Crystal, Space group, Case, Theory, Remark, Result
NdScTe2, R-3m, -, "r²SCAN, for the best-conducting or the mean polarisation", above a zero of ε1 at 2.08 eV that is too damped to count, lowest plasmon excitation energy (polarization-averaged or polarized along the best-conducting direction) 15.85 eV
ordered W₀.₈Mo₀.₂Cr, P4/mmm, -, DFT (r2SCAN), -, net magnetization 0.036 T; spin polarisation at the Fermi level -32 %
Zn₄Pt₅Mn, P4/mmm, -, r²SCAN with spin–orbit coupling, -, MAE density -0.63 MJ/m³; magnetic anisotropy energy (MAE) -0.56 meV per magnetic atom
Al₄NbY, F4̄3m, -, DFT (r2SCAN), -, yttrium 4d density of states at the Fermi energy per eV per yttrium atom 0.092; niobium 4d density of states at the Fermi energy per eV per niobium atom 0.33; aluminum 3p density of states at the Fermi energy per eV per aluminum atom 0.017
TcFr₄O₅, I4, -, DFT (r2SCAN), -, CBM effective mass 3.50 m₀
C₁₁H₁₀Cu₂I₂N₂S, P1̄, "P(N), 2i site, fractional coordinates 0.13, 0.42, 0.38, in equilibrium with the competing phases the host would decompose into", r²SCAN+rVV10 with HSE06 band edges, -, formation energy for E_F in the middle of the band gap -0.02 eV
Ir₇Fe, Fm3̄m, -, DFT (r2SCAN), not the ground state, wavenumber of the lowest-lying optical phonon at the Brillouin zone centre (negative if imaginary) 90.45 cm⁻¹
Bi₃IrBa, Pmn2₁, -, r²SCAN+rVV10, -, D(E_F) with spin-orbit interaction 0.63 per eV per atom
AlBiS₃, Ama2, -, r²SCAN+rVV10, -, m_dh* 2.4 m₀; hole effective density of states (Nv) at room temperature 9.1e+19 per cm³; splitting of the top two valence bands 0.25 eV
β-AuSe, C2/m, -, DFT (r2SCAN), -, density of electronic states at ε_F 0.11 per eV per atom
Sr2GeO4, I4/mmm, +0.5% biaxial strain in the (001) plane, DFT (PBEsol), -, wavenumber of the lowest-lying optical phonon at the Brillouin zone centre (negative if imaginary) 125.0 cm⁻¹; mean κ_lat (T = 300 K) 7.522 W m⁻¹ K⁻¹; in-plane (⊥ c) lattice thermal conductivity at room temperature 7.788 W m⁻¹ K⁻¹; κ_L along the c axis at room temperature 6.989 W m⁻¹ K⁻¹; directionally averaged lattice thermal conductivity at room temperature without isotope scattering 7.556 W m⁻¹ K⁻¹
Ga₄Ti₂Lu, I4/mmm, +1.2% strain applied along the [001] axis, PET-OMAD-S (machine-learned potential), -, V/N 17 Å3/atom
NbV, Fd3̄m, -, DFT (r2SCAN), -, wavenumber of the lowest-lying optical phonon at the Brillouin zone centre (negative if imaginary) 177.7 cm⁻¹
Co₅Se₈, I4̄m2, "Seᵢ (q = 0), supercell size: 26 atoms", DFT (r2SCAN), -, electronic density of states near the Fermi level (within about 0.4 eV) 0.496 states/eV per atom
PbAl₄, I4/m, -, DFT (r2SCAN), -, wavenumber of the lowest-lying optical phonon at the Brillouin zone centre (negative if imaginary) 97.07 cm⁻¹
Fe₂MnHf₃, P4/mmm, -, r²SCAN with spin–orbit coupling, -, m_L(Mn) with spins along the c direction -0.037 μ_B; m_L(Fe) with spins along the c direction 0.015 μ_B; orbital moment μ_L of Mn for spins parallel to the a axis -0.031 μ_B; orbital moment μ_L of Fe for spins parallel to the a axis 0.005 μ_B
IrLaCa, P3m1, keeping the SrLaIr lattice, vdW-DF-C09, -, calculated band gap 0.0 eV
Al₂Rh₃La₅, I2₁3, -, DFT (r2SCAN), -, ⟨q_Bader⟩(La) 1.12 e; ⟨q_Bader⟩(Rh) -2.21 e; ⟨q_Bader⟩(Al) 0.51 e
Zn₇Ag₅Ca, Imm2, -, DFT (r2SCAN), -, ε_2 at 3 eV excluding the intraband (Drude) term 5.0; ε_2 at 5 eV excluding the intraband (Drude) term 4.4
perovskite CrInO₃, -, "(001) surface, film 5.2 angstroms in thickness", DFT (PBEsol), not the ground state, surface energy 1.4 J m⁻²
olivine-type Ca₂SiSe₄, -, "Si(Se), 8d site (0.17, 0.54, 0.26), growth conditions most favorable to the defect", r²SCAN+rVV10 with HSE06 band edges, further charges may be stable, formation energy E_f of the defect with charge +4 for a Fermi level at the top of the valence band 0.44 eV; formation energy E_f of the defect with charge +3 for a Fermi level at the top of the valence band 1.11 eV; formation energy E_f of the defect with charge +2 for a Fermi level at the top of the valence band 1.31 eV; formation energy E_f of the defect with charge +1 for a Fermi level at the top of the valence band 2.22 eV; formation energy E_f of the defect with charge 0 for a Fermi level at the top of the valence band 3.55 eV; formation energy E_f of the defect with charge -1 for a Fermi level at the top of the valence band 5.89 eV
ordered Rb₀.₅Li₀.₅NdS₂, Cmcm, -, r²SCAN+rVV10, -, Li–S nearest-neighbor distance 2.39 angstrom; Nd–S nearest-neighbor distance 2.81 angstrom; Rb–S nearest-neighbor distance 3.31 angstrom
InPtLa₃, C2/m, -, DFT (r2SCAN), -, stiffness matrix element C46 4.6 GPa
Bi2O2BrI, P4mm, "sheet, 1 layer", HSE06+BSE, -, E_b (lowest direct exciton) 0.588 eV; lowest bright exciton energy 2.278 eV
Au₄CaAs₂, R3̄m, -, DFT (r2SCAN), -, D(E_F) with spin-orbit interaction 0.14 per eV per atom
La2Ti4O11, C2/c, "(100) surface, ending in O over La, from the bulk band edges", DFT (r2SCAN), -, surface ionization energy 6.6 eV
Cu3VTe2S2, Cmm2, -, hybrid DFT (HSE06), -, "calculated direct gap E_g^dir 1.59 eV; calculated SOC-corrected band gap 1.20 eV; calculated direct gap E_g,dir with spin-orbit coupling included 1.59 eV"
Ir₄ZrCa₂Ge₃, P4̄m2, -, DFT (r2SCAN), -, V/N 19 Å3/atom
Al₈PtY₂, P4/mmm, -, DFT (r2SCAN), -, shear modulus 69.4 GPa; Young modulus 167 GPa; Poisson coefficient 0.20; volumetric mass density 4.78 g/cm³; bulk modulus under hydrostatic loading 93.6 GPa; universal anisotropy index A^U 0.08
NbCs₂Br₆, Fm3̄m, -, hybrid DFT (HSE06), -, size of the largest magnetic moment inside any niobium atomic sphere 0.70 μ_B
PtSO₄, Ibam, -, r²SCAN+rVV10, -, electron effective mass parallel to the layers 0.44 m₀; electron DOS effective mass 1.6 m₀; N_c at room temperature 5.3e+19 per cm³; CB1–CB2 separation 1.75 eV; effective mass of a hole (m*_h) 2.5 m₀; hole mass m_h along the layers 2.1 m₀
Rh₆TiSc₅, Cmmm, -, DFT (r2SCAN), -, density of electronic states at ε_F 0.51 per eV per atom